DFT (LDA) predicts that CsZnSb (space group R3m) has an elastic constant C13 of 6.10 GPa, an elastic constant C33 of 46.98 GPa, an elastic constant C44 of 1.99 GPa and a Poisson's ratio (Hill average) of 0.341.
DFT-r2SCAN predicts that Gd2Ni2Sn (space group Cmmm, #65) has a states at the Fermi level per eV per atom of its element (Gd 5d) of 0.59, a states at the Fermi level per eV per atom of its element (Gd 4f) of 0.038, a states at the Fermi level per eV per atom of its element (Ni 3d) of 0.54, a states at the Fermi level per eV per atom of its element (Sn 5s) of 0.039 and a states at the Fermi level per eV per atom of its element (Sn 5p) of 0.54.
DFT-PBEsol predicts that Cs3H3MoO3 (space group R3, #146) (+1% uniaxial strain along [1-100]) (remark: doubtful) has a hole mass (harmonic mean over directions) of 9.044 m_e.
DFT-r2SCAN gives Zr2RhGe (space group Pmc21) a volume of 18.8 Å³/atom.
DFT-r2SCAN predicts that TaPd9Al2 (space group P4/mmm) has a unscreened plasma energy of free electrons of 3.17 eV, a least unscreened plasma energy over polarisations of 2.73 eV, a sunlight absorbed by an opaque piece of 40 %, a daylight through a 10 nm film of 12 %, a width of hyperbolic range of 0.00 eV and a mean interband ε2 from 800 to 2500 nm of 31.
HSE06 + SOC gives conduction-band electrons in Hg2MgTe3 (space group Cmc2_1, #36) a Seebeck coefficient at 900 K (doping 1e+18 per cm³) of -330 μV/K and a Seebeck coefficient at 900 K (doping 1e+19 per cm³) of -158 μV/K.
r²SCAN with HSE06 band edges predicts that Rh on Zn's site in ZnRh2Se4 (space group Fd-3m) has a transition level above valence band (0/-1) of 0.90 eV and a transition level below conduction band (0/-1) of 0.43 eV.
DFT-r2SCAN predicts that LaYSc3 (space group C2/m) has an electrons per atom (filled shells, La 5d) of 2.9, a band centre from the Fermi level (filled shells, La 5d) of -1.09 eV, an electrons per atom (filled shells, La 4f) of 0.1, a band centre from the Fermi level (filled shells, La 4f) of -0.50 eV, an electrons per atom (filled shells, Y 4d) of 2.2 and a band centre from the Fermi level (filled shells, Y 4d) of -0.97 eV.